La2Se3 in R-3c / r2SCAN+rVV10 / closest La–Se contact distance: 2.97 Å
Au2Al in Pnma / r2SCAN / closest Au–Al contact distance: 2.64 Å
Sr2InGe in P21/m / r2SCAN / closest In–Ge contact distance: 2.81 Å / closest Sr–Ge contact distance: 3.33 Å
Y6GaSn2 in P-62m / r2SCAN / closest Y–Ga contact distance: 2.97 Å / closest Y–Sn contact distance: 3.17 Å
TaNi4 in I4/m / r2SCAN / distance between nearest nickel atoms: 2.48 Å / closest Ta–Ni contact distance: 2.56 Å
Ce3Y2PuS6 in C2/m / r2SCAN / closest Y–S contact distance: 2.78 Å / closest Pu–S contact distance: 2.81 Å / closest Ce–S contact distance: 2.87 Å
Sr3Zn2Bi4 in C2/m / r2SCAN+rVV10 / closest Zn–Bi contact distance: 2.76 Å / closest Sr–Bi contact distance: 3.34 Å
HfNiIrSn in F-43m / r2SCAN / closest Hf–Ni contact distance: 2.77 Å / closest Ir–Sn contact distance: 2.77 Å / closest Ni–Sn contact distance: 2.77 Å
Cs5PaSe5 in C2 / r2SCAN+rVV10 / closest Pa–Se contact distance: 2.70 Å / closest Cs–Se contact distance: 3.46 Å